First-principles data

Task: estimate the DFT (r2SCAN) result for monoclinic OsCuLi₄O₆ [C2, No. 5].
Answer: E_above_hull 16 meV atom⁻¹, cohesive energy E_c 4.59 eV atom⁻¹, ρ 5.92 g/cm³ and ΔE_f with SOC -1.645 eV atom⁻¹

Q: What does r2SCAN + spin-orbit coupling give for holes in SrNb8O14 [Pbam] (remark: The undoped crystal's own electrons and holes change the coefficient by 10 μV/K or more up to 10¹⁸ per cm³ at 300 K, up to 10²⁰ at 600 K and up to 10²¹ at 900 K, and the second set's often at heavier doping and lower temperature too. Those values, of which some even have their sign reversed, hang on the gap, and on giving electrons and holes the same relaxation time. r2SCAN usually makes a gap too narrow. HSE06 gives these bands a gap of 0.92 eV)?
A: The peak thermoelectric power factor per relaxation time at 300 K is 11 ×10¹⁰ W/(m K² s), the peak thermoelectric power factor per relaxation time at 600 K is 12 ×10¹⁰ W/(m K² s) and the peak thermoelectric power factor per relaxation time at 900 K is 9.8 ×10¹⁰ W/(m K² s).

Q: What does r2SCAN+rVV10 give for Fm-3m NdSe(100) on Pnma FeB(110)?
A: The separation work is 2.42 J/m^2, the shortest nearest-neighbour distance across the interface is 2.57 Å and the ΔΦ (NdSe relative to FeB) is -1.88 eV.

Q: What does DFT (PBEsol) give for cubic CuSc₃O [Pm-3m, No. 221]?
A: The mean atomic volume is 15.7 A^3/atom.

Q: What does PBEsol+DMFT give for rhombohedral RhLiS₂ [R-3m, No. 166]?
A: The maximum dynamically screened moment of a d shell in the paramagnetic state is 0.016 μB and the instantaneous d-shell moment (maximum over sites) is 1.155 μB.

Q: What does PET-OMat-S (machine-learned potential) give for half-Heusler BiRhHf?
A: The softest optical mode frequency at q = 0 (negative if unstable) is 133.6 1/cm, the lattice thermal conductivity (κ_xx + κ_yy + κ_zz)/3 at 300 K is 11.18 W/(m K) and the mean κ_lat of the monoisotopic crystal at T = 300 K is 11.23 W/(m K).

Task: estimate the PET-MAD-S 1.6 (machine-learned potential) result for cubic AlYLaIn [F-43m, No. 216].
Answer: K_0 53 GPa

Task: estimate the r2SCAN + spin-orbit coupling result for orthorhombic Ni₁₀ScSr [Pmmm, No. 47].
Answer: Sc orbital moment for magnetization along the b axis -0.003 μB

Task: estimate the DFT (r2SCAN) result for Ir6Sn5B2 [P-62m].
Answer: L* 73, CIELAB red-green coordinate a* -1, CIELAB b* (+ yellow, − blue) 2 and C* (CIELAB color) 2

Q: What does DFT (r2SCAN) give for tetragonal GaAu₂Y₃ [P4/mmm, No. 123]?
A: The shear modulus G is 36.3 GPa, the modulus of elasticity in tension is 95.3 GPa, the Poisson's ratio is 0.31, the ρ is 8.80 g/cm³, the bulk modulus of elasticity is 84.8 GPa and the elastic anisotropy index Aᵁ is 0.13.

Task: estimate the DFT (r2SCAN) result for the (001) monoclinic Ni₂Y₃La₂ surface [C2/m, No. 12] (half a layer of Y termination above La).
Answer: surface energy γ 0.96 J/m^2

Q: What does RPA+ on r2SCAN's orbitals give for Naᵢ migration in rhombohedral AlLaO₃ (+1 charge state) (remark: this method missed its lab check)?
A: The migration energy barrier for 3D percolation is 1.21 eV.